DFT results

1. Tl3CrU3S8 [R-3m]: r2SCAN+rVV10 volume of the unit cell (hexagonal axes, Z = 3) 1206 Å³
2. Bi2Ta3S6 [P63/mcm]: DFT-r2SCAN volume of the unit cell 499.0 Å³, number of formula units Z 2
3. FeMnPtPd2Ni3 [Pm]: DFT-PBEsol volume of the unit cell (Z = 1) 101.7 Å³
4. In2AlGaTe4 [Cm]: DFT (LDA) volume of the unit cell (16 atoms) 452.5 Å³
5. Ga4AlP4As [I-4m2]: DFT-HSE06 volume of the unit cell 418.2 Å³, number of formula units Z 2
6. MnNi5 [Cmmm]: PET-OMat-S (machine-learned potential) volume of the unit cell (Z = 2) 133.3 Å³
7. Hf2Ti2Ru [R-3m]: r2SCAN+rVV10 volume of the unit cell (hexagonal axes, Z = 3) 267.5 Å³
8. barium metasilicate [P212121]: r2SCAN0 volume of the unit cell 318.0 Å³, number of atoms in the cell 20